PdNb3S6 in No. 148; HSE06; maximum absolute local magnetic moment on Nb (atomic-sphere integration) 0.31 Bohr magnetons
Cs2Au3H6 in No. 12; r2SCAN; intraband plasma frequency 2.33 eV; Fermi-surface rms average of v_F 9.96 ×10⁵ m/s; λ × ρ_0 90.3 ×10⁻¹⁶ Ω m²; minimum unscreened plasma frequency 0.25 eV; maximum plasma energy ħω_p 4.00 eV; figure of merit ρλ along the optimal transport axis 30.5 ×10⁻¹⁶ Ω m²
LiEr2(SO4)2F3 in No. 60; r2SCAN; effective mass of electrons 1.90 m_e
SrHfVO5 in No. 15; r2SCAN+U and HSE06; ν of the strongest IR band 530 cm^-1; infrared intensity I_IR of the strongest IR-active phonon 2047 km/mol; total IR intensity 9304 km/mol; highest polar LO phonon frequency 838 cm^-1